Computed values

Task: estimate the r2SCAN meta-GGA result for LaNiRhSnAs [P4/nmm] (remark: metallic, and in good metals electrons carry most of the heat).
Answer: B/G 2.87, longitudinal elastic wave velocity (vl) 4.46 km/s, shear sound velocity 2.18 km/s, Debye sound velocity vD 2.45 km/s, ΘD 271 K and amorphous limit of the lattice thermal conductivity 0.68 W/mK

Q: What does DFT (PBEsol) give for NbTi₂C₂N [P3m1] (on the lattice of HfTi2C2N)?
A: The DOS within ~0.2 eV of EF is 0.351 states/eV per atom, the direction-averaged Drude plasma frequency is 5.124 eV, the ωp (basal plane) is 5.426 eV, the bare c-axis plasma frequency ωp,c is 4.461 eV, the ρ0λ averaged over transport directions is 11.02 10⁻¹⁶ Ω m² and the ρ0λ within the basal plane is 10.16 10⁻¹⁶ Ω m².

Task: estimate the r2SCAN meta-GGA result for TlYSe₂ [R3̄m].
Answer: theoretical electronic band gap 1.6 eV

Task: estimate the HSE06 hybrid DFT result for Ca₃Al₂As₄ [C2/c].
Answer: net magnetization 0.0 Bohr magnetons per atom

Q: What does BEEF-vdW give for YNiCuZn [R3m]?
A: The enthalpy of formation is -0.3 eV/atom.

Task: estimate the HSE06+SOC result for electrons in the conduction band of CaSn₂F₆ [P1̄].
Answer: maximum PF/τ at 300 K with a Seebeck coefficient of at least 100 μV/K in magnitude 7.2 ×10¹⁰ W/(m K² s)

Q: What does HSE06 hybrid DFT give for B₂F₄ [P2₁/c]?
A: The theoretical smallest direct band-gap energy Eg,dir is 6.78 eV.

Task: estimate the r2SCAN with HSE06 band edges result for the Ptᵢ defect in tetragonal ZrO₂ (remark: further charges may be stable).
Answer: zero-phonon line for electron capture in charge state +4 2.88 eV and mean phonon energy Eph for capture of an electron by the +4 charge state 64 meV

Task: estimate the r2SCAN+rVV10 result for W₂MoSe₂S₄ [P3m1].
Answer: electron DOS effective mass 1.8 m0, conduction-band effective DOS at 300 K 6.2e+19 cm⁻³, energy separation to the next conduction band 0.00 eV, hole effective mass mh* 0.93 m0, valence-band density-of-states effective mass 0.88 m0 and effective density of states for holes at T = 300 K 2.1e+19 cm⁻³

Q: What does r2SCAN meta-GGA give for Y₄Ti₃SnO₁₄ [R3̄m]?
A: The enthalpy of formation is -3.4 eV/atom.

Task: estimate the HSE06, without spin-orbit coupling result for ErPO₄ [I4₁/amd] (remark: 4f levels left out).
Answer: theoretical absorber energy bandgap (Eg) in the photodiode 8.09 eV

Q: What does r2SCAN+rVV10 give for MoSi2-type TaNi₂(001) on cubic PbSe(100) (remark: this method failed a lab check: work of separation)?
A: The interfacial work of separation is 1.99 J/m^2.

Task: estimate the r2SCAN meta-GGA result for ScRuSi₂ [Pnma].
Answer: bare Drude plasma energy 2.68 eV, minimum unscreened plasma energy over polarizations 1.96 eV, lowest-energy plasmon 19.42 eV, percentage of solar radiation absorbed by an opaque slab 51 %, luminous transmittance of a 10 nm thick film 22 % and bandwidth of hyperbolic dispersion 0.00 eV

Task: estimate the r2SCAN meta-GGA result for CsZnF4 [C2/c].
Answer: net magnetization 0.0 Bohr magnetons per atom

Task: estimate the r2SCAN with HSE06 band edges result for the Si_B defect in LiGeBO₄ [I4̄].
Answer: (+/−) CTL above the VBM 5.12 eV and (+/−) CTL below the CBM 1.66 eV

Task: estimate the the Boltzmann equation for a metal (on r2SCAN's electron-phonon coupling, with PBEsol's spin-orbit correction) result for In₄SbTe₃ [I4/mmm].
Answer: conduction-electron mean free path at 300 K calculated with r2SCAN plus any correction for spin-orbit interaction 8.2 nm, ρph(300 K) from r2SCAN with any SOC correction 19.35 micro-ohm cm, line resistivity at 8 nm linewidth and 300 K (square cross-section, r2SCAN with any spin-orbit coupling correction) 29.8 micro-ohm cm, r2SCAN Drude scattering time τ of electrons at 300 K, including any SOC correction 7.0 fs, ρ_max/ρ_min over crystal directions 1.07 and e-ph-limited resistivity at 300 K, minimised over current direction 18.92 micro-ohm cm